Simulation summary

B₂Al₄P₅As (space group P3m1), -0.75% equibiaxial strain in (0001) by r²SCAN (remark: without LO-TO splitting) -> highest Γ-point phonon frequency 713 cm⁻¹